Compound, Symmetry, Functional, Result
HfFe2Al5, I4/mmm, r²SCAN, mean Bader basin volume (Hf) 16.9 Å³; mean Bader basin volume (Fe) 17.6 Å³; mean Bader basin volume (Al) 13.1 Å³
Ag4Zn2In, P1, r²SCAN, mean Bader basin volume (Ag) 18.0 Å³; mean Bader basin volume (Zn) 14.5 Å³; mean Bader basin volume (In) 18.6 Å³
Y3Rh2Pd, P4/mmm, r²SCAN, mean Bader basin volume (Y) 14.9 Å³; mean Bader basin volume (Rh) 25.9 Å³; mean Bader basin volume (Pd) 26.1 Å³
La2Ir3CuSi4, P-4m2, r²SCAN, mean Bader basin volume (La) 19.6 Å³; mean Bader basin volume (Ir) 23.8 Å³; mean Bader basin volume (Cu) 13.9 Å³; mean Bader basin volume (Si) 12.9 Å³
ZnMnScS4, Imma, r²SCAN, mean Bader basin volume (Zn) 13.5 Å³; mean Bader basin volume (Mn) 10.2 Å³; mean Bader basin volume (Sc) 9.8 Å³; mean Bader basin volume (S) 25.8 Å³
La5In2Ge2, Cmce, r²SCAN, mean Bader basin volume (La) 26.4 Å³; mean Bader basin volume (In) 41.9 Å³; mean Bader basin volume (Ge) 32.0 Å³
Ta3Nb4Pd, Pmmm, r²SCAN, mean Bader basin volume (Ta) 18.3 Å³; mean Bader basin volume (Nb) 16.5 Å³; mean Bader basin volume (Pd) 19.8 Å³
ThNiAl, P-62m, r²SCAN, mean Bader basin volume (Th) 22.9 Å³; mean Bader basin volume (Ni) 20.6 Å³; mean Bader basin volume (Al) 14.6 Å³
La2Ir3Pd2B4, Fmmm, r²SCAN, mean Bader basin volume (La) 19.8 Å³; mean Bader basin volume (Ir) 18.9 Å³; mean Bader basin volume (Pd) 15.9 Å³; mean Bader basin volume (B) 8.4 Å³
Y3Pt2Ga7, Cmmm, r²SCAN, mean Bader basin volume (Y) 15.9 Å³; mean Bader basin volume (Pt) 26.0 Å³; mean Bader basin volume (Ga) 19.0 Å³
Dy3Ru4Si12, Cmce, r²SCAN, mean Bader basin volume (Dy) 15.3 Å³; mean Bader basin volume (Ru) 18.8 Å³; mean Bader basin volume (Si) 15.1 Å³
Cs2Na3I5, C2/m, r2SCAN+rVV10, mean Bader basin volume (Cs) 40.4 Å³; mean Bader basin volume (Na) 10.9 Å³; mean Bader basin volume (I) 59.8 Å³